At the r2SCANh level, calcite-type vanadium borate shows an Eg (r2SCANh) of 1.90 eV and a r²SCANh direct–fundamental gap difference of 0.07 eV.

According to r2SCANh, AsMn3Po2 (I4/mmm, No. 139) has an Eg (r2SCANh) of 1.06 eV and a r²SCANh direct–fundamental gap difference of 0.02 eV.